ordered Hf₀.₃₇₅Zr₀.₆₂₅N (P6̄m2) by r²SCAN, quasi-harmonic to first order, at constant pressure, with the electrons' part, if any -> heat capacity at constant pressure at 300 K by r2SCAN 39.6 J/(mol K)
Ag2 Al5 Y1 (Immm) by r²SCAN -> energy above hull 58 meV/atom, cohesive energy 3.69 eV/atom, states at Fermi level 0.27 per eV per atom, unenhanced Sommerfeld coefficient 5.12 mJ/(mol K²), density 4.89 g/cm³
LaNi2GaN (Cmcm) by r²SCAN -> energy above hull 113 meV/atom, cohesive energy 4.87 eV/atom, states at Fermi level 0.53 per eV per atom, unenhanced Sommerfeld coefficient 6.25 mJ/(mol K²), density 7.66 g/cm³
Cu1 Pd1 Sr6 (R3̄) by r²SCAN -> energy above hull 38 meV/atom, cohesive energy 2.51 eV/atom, states at Fermi level 0.64 per eV per atom, unenhanced Sommerfeld coefficient 12.08 mJ/(mol K²), density 3.27 g/cm³
In1 Li1 Ni1 Zr1 (P4/nmm) by PBEsol+DMFT -> electronic heat capacity coefficient γ 5.016 mJ/(mol K²)
LaLuO₃ (lanthanum lutetium oxide) (R3̄) by r²SCAN -> isochoric heat capacity (50 K) 23.0 J/(mol K), isochoric heat capacity (100 K) 52.0 J/(mol K), isochoric heat capacity (200 K) 89.0 J/(mol K), isochoric heat capacity (298 K) 105.0 J/(mol K), isochoric heat capacity (600 K) 119.0 J/(mol K), isochoric heat capacity (1000 K) 122.5 J/(mol K)
Lu2Ni2In (Cmmm) by r²SCAN -> energy above hull 0.0 meV/atom, cohesive energy 4.63 eV/atom, states at Fermi level 0.49 per eV per atom, unenhanced Sommerfeld coefficient 5.75 mJ/(mol K²), density 10.15 g/cm³
Rh1 Ta1 (Cmcm) by PBEsol+DMFT -> electronic heat capacity coefficient γ 3.330 mJ/(mol K²)
O4 Rh2 Sr1 (Pnma) by a learned potential, quasi-harmonic to first order, at constant pressure, without any electrons' part, on a structure that the potential relaxed and DFT didn't -> heat capacity at constant pressure at 300 K by a learned potential 131.6 J/(mol K)
Bi2 Ni1 O9 Sr3 (P3̄m1) by PBEsol+DMFT -> electronic heat capacity coefficient γ 3.10 mJ/(mol K²)
CoSiPt4 (Cmmm) by PBEsol+DMFT -> electronic heat capacity coefficient γ 33.072 mJ/(mol K²)
C15 ZrMo₂ by r²SCAN -> vibrational entropy (50 K) 6.0 J/(mol K), vibrational entropy (100 K) 26.7 J/(mol K), vibrational entropy (200 K) 65.7 J/(mol K), vibrational entropy (298 K) 92.7 J/(mol K), vibrational entropy (600 K) 143.4 J/(mol K), vibrational entropy (1000 K) 181.2 J/(mol K)
Ag1 Mg1 Sc1 (I4mm) by r²SCAN -> energy above hull 37 meV/atom, cohesive energy 3.02 eV/atom, states at Fermi level 0.68 per eV per atom, unenhanced Sommerfeld coefficient 4.83 mJ/(mol K²), density 4.76 g/cm³
Magnéli phase V₅O₉ by r²SCAN -> energy above hull 0.0 meV/atom, cohesive energy 6.16 eV/atom, states at Fermi level 0.27 per eV per atom, unenhanced Sommerfeld coefficient 8.8 mJ/(mol K²), density 4.74 g/cm³
B1 Nb1 Se1 (R3̄m) by PBEsol+DMFT -> electronic heat capacity coefficient γ 1.779 mJ/(mol K²)
Au5 La3 (Fdd2) by r²SCAN -> energy above hull 42 meV/atom, cohesive energy 4.46 eV/atom, states at Fermi level 0.61 per eV per atom, unenhanced Sommerfeld coefficient 11.52 mJ/(mol K²), density 11.49 g/cm³, formation energy with spin-orbit coupling -0.868 eV/atom